BLYP predicts that niobium iron antimonide half-Heusler has a unit-cell volume (12 atoms) of 221.4 Å³.
GGA-PBEsol predicts that LiAgHgSiSe4 in Pc has a unit-cell volume (Z = 2) of 390.4 Å³.